Simulation summary

| formula | symmetry | system | method | E_surf [J/m2] |
|---|---|---|---|---|
| W4AlSe8 | F-43m | (001) surface, 10.1 Å film | GGA-PBEsol | 0.4 |